ScAl2BP4 [P3m1, No. 156] by PET-MAD-S 1.6 (machine-learned potential) => unit cell volume 156.8 Å³, number of atoms in the cell 8
FeAlSi [Fdd2, No. 43] by r2SCAN meta-GGA => unit cell volume 289.2 Å³, number of formula units Z 8, volume per atom 12.05 Å³
VZn3 [Pm-3m, No. 221] by DFT (PBE) => unit cell volume 55.92 Å³, number of formula units Z 1
NbNi2Zn3 [P4/mmm, No. 123] by DFT (PBEsol) => volume of the conventional unit cell 76.97 Å³, number of atoms in the cell 6
Ti6TaMoGe4 [C2/m] by r2SCAN meta-GGA => unit cell volume (24 atoms) 377.8 Å³, volume per atom 15.74 Å³
SrLaGa [Cmcm, No. 63] by DFT (PBE) => unit cell volume (Z = 4) 442.1 Å³
NaO4I [I4_1/a, No. 88] by PW91 => unit cell volume (24 atoms) 362.3 Å³
EuCdSi [P-62m, No. 189] by r2SCAN meta-GGA => unit cell volume 210.3 Å³, number of atoms in the cell 9, volume per atom 23.37 Å³
V6RhSi [Pm-3, No. 200] by PET-OMat-S (machine-learned potential) => cell volume V 106.2 Å³, number of atoms in the cell 8
CsKPdH2 [I4mm, No. 107] by DFT-LDA => unit cell volume (10 atoms) 216.6 Å³
PbBi [Cmcm, No. 63] by optB86b-vdW => conventional cell volume 254.2 Å³, number of atoms in the cell 8, volume per atom 31.78 Å³
BeZnSnPbSb4 [I-4, No. 82] by r2SCAN meta-GGA => unit-cell volume 487.1 Å³, number of formula units Z 2, volume per atom 30.44 Å³
Pb2Bi2Se5 [Pnma, No. 62] by r2SCAN+rVV10 => unit-cell volume 1062 Å³, number of atoms in the cell 36
Sr12Ag5In [Immm, No. 71] by r2SCAN meta-GGA => conventional cell volume (36 atoms) 1372 Å³, volume per atom 38.12 Å³
BaLaPt2 [Pmmn, No. 59] by r2SCAN meta-GGA => conventional cell volume (8 atoms) 219.9 Å³
TlCdInI2Br4 [C2, No. 5] by r2SCAN+D3(BJ)-ATM => unit cell volume 654.1 Å³, number of atoms in the cell 18
Al5P3Se3 [Pmm2, No. 25] by r2SCAN meta-GGA => volume of the unit cell (Z = 1) 247.9 Å³
In2Al2Te3S3 [Cm, No. 8] by PET-MAD-S 1.6+D3(BJ) (machine-learned potential) => unit cell volume 552.2 Å³, number of atoms in the cell 20
MgPbCSe [R3m] by MACE-MPA-0 (machine-learned potential) => volume of the unit cell (hexagonal axes) 285.7 Å³, number of formula units Z 3, volume per atom 23.80 Å³
Cd3SSeTe [Imm2, No. 44] by Stillinger-Weber (force field) => volume of the unit cell (Z = 2) 343.7 Å³
KHBr2 [R-3m, No. 166] by BEEF-vdW => volume of the conventional unit cell (hexagonal axes, Z = 3) 457.5 Å³
La2Ni2SnSiAs2 [P4mm, No. 99] by r2SCAN-L => unit cell volume 174.1 Å³, number of formula units Z 1
Cd6SeSTe4 [P3, No. 143] by PET-OMAD-S (machine-learned potential) => volume of the unit cell (12 atoms) 377.5 Å³, volume per atom 31.45 Å³
Cu2CdSiSe4 [Aem2, No. 39] by PET-MAD-S 1.6 (machine-learned potential) => conventional cell volume (32 atoms) 731.3 Å³, volume per atom 22.85 Å³
ScBAlN3 [P3m1, No. 156] by DFT (PBE) => volume of the conventional unit cell (6 atoms) 62.26 Å³
Rb3NaAuICl2 [Pm, No. 6] by r2SCAN+D3(BJ)-ATM => unit cell volume 289.9 Å³, number of formula units Z 1
Hg2SiTe4 [I-42m, No. 121] by SG4 => unit cell volume (Z = 2) 460.2 Å³, volume per atom 32.87 Å³
chalcopyrite AgAlSe2 [I-42d] by PBE+D3 => unit cell volume 387.5 Å³, number of formula units Z 4
Zr2Nb3Ga3Sn [P6_3/mcm, No. 193] by DFT (PBE) => unit-cell volume (18 atoms) 336.4 Å³
KYSe2 [R-3m, No. 166] by r2SCAN meta-GGA => unit cell volume (hexagonal axes) 348.8 Å³, number of formula units Z 3, volume per atom 29.07 Å³
VBr3 (vanadium(III) bromide) [P6_3/mcm, No. 193] by r2SCAN+U+rVV10 => conventional cell volume (8 atoms) 226.4 Å³, volume per atom 28.30 Å³
Li3RuO4 [P2/c, No. 13] by r2SCAN meta-GGA => unit cell volume (Z = 2) 141.9 Å³